Computed values

| formula | symmetry | functional | remark | result |
|---|---|---|---|---|
| Bi2Zn2Mn3In4Te7Se | Pmm2 | r2SCAN+rVV10 | - | unit cell volume 622.1 Å³; number of atoms in the cell 19; volume per atom 32.74 Å³ |
| CsPaV$_2$O$_8$ | P$\bar{3}$m1 | r2SCAN | - | cell volume 246.4 Å³; number of formula units Z 1 |
| AlMo | C2/m | EAM (force field) | doubtful: it relaxed to a cell whose proportions differ from the given one's by over 8% | volume of the conventional unit cell (Z = 6) 199.9 Å³ |
| monazite-type neodymium orthoarsenate | - | r2SCAN | - | volume of the conventional unit cell 319.4 Å³; number of atoms in the cell 24; volume per atom 13.31 Å³ |
| PdPb$_4$ | Ccce | PET-OMAD-S (machine-learned potential) | - | conventional cell volume 541.1 Å³; number of atoms in the cell 20; volume per atom 27.06 Å³ |
| BiSbS$_3$ | Cm | PET-MAD-S 1.6+D3(BJ) (machine-learned potential) | - | unit cell volume (20 atoms) 511.2 Å³ |
| PdSiS$_3$ | Cmmm | rev-vdW-DF2 | - | unit-cell volume 417.6 Å³; number of formula units Z 4 |
| ZrV$_2$ | I4/mmm | PET-OMat-S (machine-learned potential) | - | unit cell volume 99.94 Å³; number of formula units Z 2; volume per atom 16.66 Å³ |
| NiCuP$_2$ | P$\bar{3}$m1 | HSE06 | - | cell volume 53.36 Å³; number of formula units Z 1 |
| CsVN$_2$ | Fd$\bar{3}$m | r2SCAN | - | conventional cell volume (Z = 8) 575.3 Å³ |
| Co5B2P | I4/mcm | PBE | - | cell volume V 292.5 Å³; number of formula units Z 4 |
| CoPd$_6$Al | P4/mmm | EAM (force field) | not the ground state | conventional cell volume 116.5 Å³; number of formula units Z 1 |
| B$_4$SbP$_3$ | P$\bar{4}$3m | GFN1-xTB (tight binding) | - | conventional cell volume (Z = 1) 104.5 Å³ |
| zinc-blende beryllium monosulfide | - | PBE | - | cell volume (Z = 4) 115.9 Å³ |
| Ga$_2$S$_5$ | C2/m | rev-vdW-DF2 | - | unit cell volume (14 atoms) 296.5 Å³ |
| Nb$_5$Bi$_4$ | I4/m | r2SCAN | - | cell volume (Z = 2) 412.9 Å³ |
| Sr$_2$ScSbO$_6$ | P2$_1$/c | r2SCAN+rVV10 | - | cell volume V (Z = 2) 258.4 Å³ |
| SrSc2 | I4/mmm | r2SCAN | - | unit cell volume (6 atoms) 197.2 Å³; volume per atom 32.87 Å³ |
| Ni$_{19}$FeO$_{20}$ | P$\bar{1}$ | r2SCAN+U | - | volume of the unit cell (80 atoms) 736.0 Å³ |
| RbKFe$_2$S$_4$ | P$\bar{4}$m2 | r2SCAN | - | volume of the unit cell 185.7 Å³; number of atoms in the cell 8 |
| Y$_6$As$_4$PBi | C2/m | PBEsol | - | unit cell volume 587.6 Å³; number of atoms in the cell 24 |
| SrAuGa$_3$ | I4mm | SCAN | - | unit cell volume 207.6 Å³; number of formula units Z 2 |
| Co2TaSi2 | I4/mmm | r2SCAN | - | volume of the conventional unit cell (10 atoms) 124.6 Å³ |
| C11H7N | P21 | r2SCAN+D3(BJ)-ATM | - | unit cell volume 378.3 Å³; number of atoms in the cell 38 |